Computed values

## Cd3Cu2Ge2S8 (P-4, no. 81)
r²SCAN results
volume: 21.9 Å³/atom

## AgMg2InS4 (I-42m), Ce on Ag's site
r2SCAN with HSE06 band edges results
remark: further charges may be stable
zero phonon line (hole capture at charge +1): 2.18 eV
relaxation energy (hole capture at charge +1): 0.24 eV
mean phonon energy (hole capture at charge +1): 34 meV
lower bound on the Huang Rhys factor (hole capture at charge +1): 7.0
classical barrier to nonradiative capture (hole capture at charge +1): 3.95 eV
emission peak if radiative (hole capture at charge +1): 1.94 eV

## ilmenite-type nickel titanate
r²SCAN results
density: 5.13 g/cm³
energy above competing phases: -7 meV/atom
cohesive energy: 6.05 eV/atom
lab value: density 5.08 g/cm³

## bismuth niobate (BiNbO4) (P2/c, no. 13), on the lattice of InNbO4
SevenNet-0+D3(BJ) (machine-learned potential) results
lowest optical phonon at the zone centre (negative if imaginary): 76.51 cm⁻¹

## intermetallic Mn2NiAl (I-4m2, no. 119)
r²SCAN results
resistivity times mean free path along worst axis: 27.1 ×10⁻¹⁶ Ω m²
spin polarisation of current: 21 %

## Hf3O (R-3c)
r²SCAN results
lowest plasma frequency of any direction: 1.79 eV
highest plasma frequency of any direction: 2.78 eV
plasma frequency along a: 1.79 eV
plasma frequency along b: 1.79 eV
plasma frequency along c: 2.78 eV
root-mean-square Fermi velocity: 3.58 10⁵ m/s

## calcium indium arsenide (Ca3In2As4) (Pnnm, no. 58), (1 0 0) facet, terminated by a half layer of Ca over In, from the bulk band edges
HSE results
surface ionization energy: 3.68 eV

## Pm-3m ScAl3(111) on P63/mmc AuSn(0001)
r2SCAN+rVV10 results
shortest distance across: 2.46 Å
contact potential: -0.146 eV

## TiPd3Si3 (Immm)
r²SCAN results
theoretical band gap: 0.00 eV

## RuIrGaSi (F-43m)
r²SCAN results
bulk modulus: 262 GPa

## intermetallic Sr3Pd3In (Cmcm, no. 63)
r²SCAN results
interband ε2 (0.5 eV): 71
interband ε2 (0.75 eV): 51
interband ε2 (1 eV): 28
interband ε2 (1.25 eV): 19
interband ε2 (1.5 eV): 14
interband ε2 (2 eV): 9.1

## intermetallic NbNi2 (Immm, no. 71), +3.6% biaxial strain in the (001) plane
GGA-PBEsol results
volume: 13.2 Å³/atom